[r2SCAN] RaEu2NiO5 in Immm, 151Eu Mössbauer spectrum: isomeric shift of Eu referred to EuF3 = 1.0 mm/s
[r2SCAN] cubic EuRh3C in Pm-3m, 151Eu Mössbauer spectrum: isomeric shift of Eu referred to EuF3 = 0.3 mm/s